K3NdSm2S6 in #12 by r²SCAN+rVV10 => electron effective mass m* 0.56 m_0
SrCa4Bi2O2 in Pmm2 by r2SCAN => electron effective mass m* 0.20 m_0
ordered Cs0.2Rb0.8Cl in #71 by r²SCAN+D3(BJ)-ATM => electron effective mass m* 0.43 m_0
Ga2O3 in Ia-3 by r2SCAN => electron effective mass m* 0.27 m_0 [lab value: Ga2O3 (β, C2/m): electron mass = 0.28 m_e (isotropic average, n-type, optical Hall effect)]
wurtzite CdS in P63mc by rSCAN => electron effective mass m* 0.14 m_0 [lab value: electron mass = 0.21 m_e (wurtzite, 300 K)]
Sr2YBiO6 in #148 by r2SCAN => electron effective mass m* 0.67 m_0
InAl2As2Sb in Cm, on the lattice of InAl2P2Sb by r²SCAN+SOC (remark: doubtful) => electron effective mass m* 0.33 m_0
Hf3TeSe5 in #157 by HSE06+D3(BJ) => electron effective mass m* 0.40 m_0
LiLa2FeO6 in #148, -0.75% strain applied along the [0001] axis by LDA+U (remark: not the ground state) => electron effective mass m* 1.38 m_0
Li2MgPuS4 in #10 by r2SCAN => electron effective mass m* 18.00 m_0
YAcCr2O8 in #22 by r²SCAN+U => electron effective mass m* 4.80 m_0
C2H9N11O8 in #15 by vdW-DF3-opt2 => electron effective mass m* 5.48 m_0
SmDyCF2 in #156 by r2SCAN => electron effective mass m* 0.56 m_0
Rb2AsPS4 in #1 by LDA (remark: doubtful) => electron effective mass m* 0.96 m_0
La2MnCdAs2O2 in #115 by r2SCAN => electron effective mass m* 0.65 m_0
HfPtO4 in #12 by rev-vdW-DF2 (remark: doubtful) => electron effective mass m* 3.50 m_0